* YTaPd6 [P4/mmm]: DFT-r2SCAN Y-4d N(E_F) per eV per Y atom 0.043, Ta-5d N(E_F) per eV per Ta atom 1.52, Pd-4d N(E_F) per eV per Pd atom 0.11
* ScHfGa₄ [Immm, orthorhombic]: DFT-r2SCAN N(E_F) 0.27 per eV per atom
* BiPtTe [P3m1, trigonal]: r²SCAN+rVV10 NN Pt–Te separation 2.69 angstrom, NN Bi–Pt separation 2.77 angstrom
* Li₄Cu₃CrO₈ [R-3m, rhombohedral]: r²SCAN+U average volume per atom 8.6 A^3/atom
* CsLiPb₂Cl₆ [P1, triclinic]: r²SCAN shifted to the HSE06 gap+SOC direct optical absorption onset E_onset at 1 μm⁻¹ 2.89 eV, calculated absorption onset relative to the band gap 0.08 eV, direct optical absorption onset E_onset at 10 μm⁻¹ 3.49 eV, α at 589 nm (direct transitions only) 0.00 per μm, photovoltaic efficiency limit of a 0.5 μm film from direct optical transitions 5.6 %
* CaLaRh₄ [F-43m, cubic]: DFT-r2SCAN interband contribution to ε_2 at 0.5 eV 48, interband contribution to ε_2 at 0.75 eV 56, interband contribution to ε_2 at 1 eV 63, interband contribution to ε_2 at 1.25 eV 54, interband contribution to ε_2 at 1.5 eV 40, interband contribution to ε_2 at 2 eV 17
* Ba2AlAsSe5 [Pnma]: r²SCAN+rVV10 electron effective mass along b 0.58 m_0, conduction-band effective mass along c 1.3 m_0, electron effective mass along a 1.8 m_0
* HoErReB₆ [Pbam, orthorhombic]: r²SCAN+rVV10 average volume per atom 10.6 A^3/atom
* Sr₂Au₃AlGe₄ [P-4m2, tetragonal], +0.8% uniaxial strain parallel to [001]: MS-B86bl near-Fermi-level density of states (DOS, window half-width ≈ 0.2 eV) 0.297 states/eV per atom
* RbK₃Na₂Br₆ [C2/m, monoclinic]: r²SCAN+rVV10 m_e* 0.38 m_0
* Sc₃PtGa₅ [P-62m, hexagonal]: DFT-HSE06 frequency of the lowest Γ-point optical mode (negative values denote imaginary frequencies) 98.07 1/cm
* HgBeS₂ [Pna2₁, orthorhombic], holes: r²SCAN+SOC Seebeck coefficient at 300 K and a carrier concentration of 1e+18 cm⁻³ 539 μV/K, Seebeck coefficient at 300 K and a carrier concentration of 1e+19 cm⁻³ 345 μV/K, Seebeck coefficient at 300 K and a carrier concentration of 1e+20 cm⁻³ 172 μV/K, Seebeck coefficient at 300 K and a carrier concentration of 1e+21 cm⁻³ 68 μV/K
* BaSrCaMg [P4mm, tetragonal]: DFT-r2SCAN Ba 5p PDOS per atom integrated over occupied states 6.0, centroid of the occupied Ba 5p PDOS (E_F = 0) -14.38 eV
* Hf₂TiN₂ [C2/m, monoclinic]: DFT-r2SCAN unscreened free-carrier plasma energy ħω_p 3.38 eV, lowest unscreened intraband plasma energy over electric-field directions 2.54 eV, lowest plasmon excitation energy 18.60 eV, plasmonic quality factor −ε_1/ε_2 at 633 nm 0.00, solar absorptance of an opaque sample 46 %, daylight transmittance of a 10 nm film 28 %
* Ba₂IrGa₆ [P-3m1, trigonal]: DFT-r2SCAN N(E_F) 0.39 per eV per atom
* Na₂RaP₂ [I4/mmm, tetragonal]: r²SCAN+rVV10 m_e* 0.50 m_0
* CoAgCu₆ [P4/mmm, tetragonal], neutral Co vacancy (VCo), 32-atom supercell, elemental reference states: BEEF-vdW (remark: doubtful: it includes the strain energy of another functional's geometry) E_form 0.42 eV
* ZnBe₃Te₄ [P-43m, cubic], Li dopant on a Be site (LiBe), at the defect's most favorable μ limit: r²SCAN with HSE06 band edges E_f(q = 0, E_F = E_VBM) 1.01 eV, E_f(q = -1, E_F = E_VBM) 1.13 eV
* Cs₃TaS₄ [Pnma, orthorhombic]: r²SCAN+rVV10 and r²SCAN wavenumber of the most intense infrared band 415 1/cm, integrated molar absorption coefficient of the strongest IR band 402 km/mol, total IR intensity 1446 km/mol, highest LO frequency of the IR-active modes 444 1/cm
* EuGeSbO₆ [P312, trigonal]: r²SCAN shifted to the HSE06 gap real part of the refractive index at 589 nm with the electric field perpendicular to c 1.92, n_c(589 nm) 1.93
* Bi₂CuF₁₂ [P-1, triclinic]: r²SCAN+U+rVV10 NN Cu–F separation 1.90 angstrom, NN Bi–F separation 1.96 angstrom
* Nb4C3Cl2 [P-3m1]: r²SCAN+D4 enthalpy of formation -0.97 eV atom⁻¹
* Ti3Ag2Al [P4/mmm]: DFT-r2SCAN spin polarization around the Fermi energy 11.05 %, maximum local spin moment 0.913 Bohr magnetons
* SrCr₄Se₈ [R-3m, rhombohedral], T/K = 300: r²SCAN+rVV10 (remark: metallic, and in good metals electrons carry most of the heat; the lattice part leaves out scattering by electrons, so may be too high) phonon thermal conductivity in the a direction inside one 100 nm grain 2.4 W/(m K), κ_L along b in a single 100 nm grain 2.4 W/(m K), intragrain lattice thermal conductivity along c for a grain size of 100 nm 0.66 W/(m K)